Simulation summary

[DFT-PBEsol] cubic InNiCoCd (F-43m, cubic) (remark: not the ground state): magnetic moment = 0.67 μB/formula unit
[r2SCANh] orthorhombic Sn16Ti7ZrO32 (I222, orthorhombic): magnetic moment = 0.00 μB/formula unit
[r2SCAN+rVV10] tetragonal FeCoCsF7 (P4/n, tetragonal): magnetic moment = 0.00 μB/formula unit
[DFT-r2SCAN] Sr4Ga10Ge13 (I-43m): magnetic moment = 0.00 μB/formula unit